With r2SCAN with HSE06 band edges, we obtain for an interstitial cobalt atom in 3C-SiC a full width at half maximum of the emission band at 300 K for hole capture at charge 0 of 0.41 eV.
Calculations on the (100) surface plane of ordered CdSnSb<sub>0.5</sub>As<sub>1.5</sub> (space group C2, monoclinic) with r2SCAN+rVV10 yield a surface energy σ of 0.66 J m⁻².
With DFT (PBEsol), we obtain for PbPd<sub>2</sub>Mn (space group Fm-3m, cubic) (fixed MnPd<sub>2</sub>Sn cell) a lowest zone-center optical phonon frequency (negative if imaginary) of 116.2 1/cm.
With r2SCAN with HSE06 band edges, we obtain for a nitrogen atom occupying an oxygen lattice site in In<sub>2</sub>Ca<sub>3</sub>Si<sub>3</sub>O<sub>12</sub> garnet a zero-phonon line for hole capture in charge state -1 of 2.98 eV, a lattice reorganization energy λ (h⁺ capture, initial q = -1) of 1.14 eV, a mean phonon energy of the q → q + 1 hole-capture transition with q = -1 of 69 meV, a lower limit on the Huang–Rhys factor for hole capture by a center of charge -1 of 16.5, a classical nonradiative hole-trapping barrier (defect charge -1 before capture) of 0.75 eV and an E<sub>em</sub> (radiative h⁺ capture, initial charge -1) of 1.84 eV.